Computed values

SevenNet-0 (machine-learned potential) gives InLa$_{2}$Si (Fm-3m, No. 225) a cell volume (Z = 4) of 458.3 Å³.
DFT-PBEsol gives GaInP$_{2}$ (P3m1, No. 156) a unit-cell volume of 90.79 Å³ and a number of formula units Z of 1.
DFT-r2SCAN predicts that Fr2LuAgBr6 (Fm-3m) has a conventional cell volume (Z = 4) of 1412 Å³ and a volume per atom of 35.31 Å³.
r²SCAN+rVV10 gives C$_{32}$H$_{34}$ (P-1, No. 2) a unit cell volume of 544.5 Å³, a number of atoms in the cell of 66 and a volume per atom of 8.250 Å³.
DFT-r2SCAN gives Pt$_{2}$MgPa (Fm-3m, No. 225) a volume of the unit cell of 310.6 Å³, a number of atoms in the cell of 16 and a volume per atom of 19.41 Å³.
MEAM (force field) gives Ni$_{3}$Fe$_{2}$Mn (P4/mmm, No. 123) a cell volume of 69.38 Å³ and a number of formula units Z of 1.
DFT-r2SCAN gives NaSrLaBr6 (P3) a volume of the unit cell of 264.7 Å³, a number of formula units Z of 1 and a volume per atom of 29.41 Å³.
DFT-PBE gives NiPdCo$_{2}$ (Cmmm, No. 65) a cell volume (8 atoms) of 97.58 Å³ and a volume per atom of 12.20 Å³.
DFT-r2SCAN gives In$_{6}$Pt$_{3}$Ca (P2$_{1}$/m, No. 11) a conventional cell volume (20 atoms) of 439.0 Å³.
DFT-PBEsol gives RhSr$_{6}$Sb$_{2}$ (P-62m, No. 189) a conventional cell volume (9 atoms) of 302.3 Å³.
DFT-r2SCAN predicts that Tc$_{3}$BaN$_{6}$ (P-62m, No. 189) has a volume of the unit cell (Z = 1) of 139.0 Å³ and a volume per atom of 13.90 Å³.
DFT-r2SCAN predicts that In$_{3}$Gd$_{2}$Ag$_{5}$O$_{10}$ (R-3m, No. 166) has a unit cell volume (hexagonal axes) of 946.2 Å³ and a number of formula units Z of 3.
DFT-r2SCAN gives Ga3AlN4 (R-3m) a volume of the conventional unit cell (hexagonal axes) of 218.2 Å³, a number of formula units Z of 3 and a volume per atom of 9.092 Å³.
optB88-vdW gives In$_{2}$Nb$_{5}$Ta (I4/mmm, No. 139) a cell volume V of 305.2 Å³ and a number of formula units Z of 2.
DFT-PBEsol predicts that Al$_{4}$Cu$_{2}$RuIr (Cmm2, No. 35) has a volume of the conventional unit cell (Z = 2) of 210.6 Å³ and a volume per atom of 13.17 Å³.
LAK predicts that NiRuGeSi (P4mm, No. 99) has a unit-cell volume of 51.47 Å³ and a number of formula units Z of 1.
DFT-PBEsol gives Ca$_{3}$NF$_{3}$ (Pm-3m, No. 221) a volume of the conventional unit cell of 108.0 Å³ and a number of formula units Z of 1.
DFT-r2SCAN gives PdY (Cmcm, No. 63) a conventional cell volume of 178.4 Å³ and a number of atoms in the cell of 8.
DFT-r2SCAN gives AuCaSi (P4/nmm, No. 129) a unit cell volume (6 atoms) of 130.0 Å³ and a volume per atom of 21.67 Å³.
MACE-MPA-0 (machine-learned potential) predicts that RhZrAs (Pnma, No. 62) has a unit cell volume of 201.3 Å³ and a number of formula units Z of 4.
PET-OMat-S (machine-learned potential) gives ZnRbCsSe (F-43m, No. 216) a unit cell volume of 618.9 Å³ and a number of atoms in the cell of 16.
DFT-r2SCAN gives La2ScTaO7 (Cmmm) a volume of the conventional unit cell of 313.7 Å³, a number of formula units Z of 2 and a volume per atom of 14.26 Å³.
rigid-ion Morse (force field) gives MgZn5O6 (P3m1) a unit cell volume (12 atoms) of 140.4 Å³.
rev-vdW-DF2 gives SrBa$_{4}$Te$_{5}$ (R-3m, No. 166) a volume of the conventional unit cell (hexagonal axes) of 1261 Å³ and a number of atoms in the cell of 30.
DFT-PBEsol gives t-HfO$_{2}$ a unit cell volume of 64.74 Å³, a number of atoms in the cell of 6 and a volume per atom of 10.79 Å³.
rigid-ion Morse (force field) predicts that Zr$_{2}$SrBaO$_{6}$ (Amm2, No. 38) (remark: doubtful) has a unit cell volume (20 atoms) of 291.5 Å³.
DFT-r2SCAN predicts that kappa-Al$_{2}$O$_{3}$ has a cell volume V (40 atoms) of 359.2 Å³.
DFT-PBEsol gives Al$_{6}$CuRh$_{2}$NiCo$_{2}$ (Pmm2, No. 25) a unit cell volume of 147.4 Å³ and a number of formula units Z of 1.
r²SCAN+U predicts that TiZrO$_{3}$ (P2$_{1}$2$_{1}$2$_{1}$, No. 19) has a volume of the unit cell (Z = 16) of 967.2 Å³ and a volume per atom of 12.09 Å³.
DFT-r2SCAN gives Cu$_{2}$Ca$_{2}$Te$_{3}$ (C2/m, No. 12) a volume of the conventional unit cell of 3860 Å³ and a number of atoms in the cell of 140.
DFT-r2SCAN gives YHOSe (P2$_{1}$/m, No. 11) a unit cell volume (8 atoms) of 134.2 Å³ and a volume per atom of 16.78 Å³.
SCAN+rVV10 predicts that PdCr$_{3}$ (Pm-3n, No. 223) has a conventional cell volume (8 atoms) of 96.20 Å³ and a volume per atom of 12.02 Å³.